Calculated properties

low cristobalite (silicon dioxide) by BKS (force field) -> cell volume V (12 atoms) 158.2 Å³
C15 TaCo2 (Fd-3m, #227) by r²SCAN -> cell volume V 308.1 Å³, number of atoms in the cell 24, volume per atom 12.84 Å³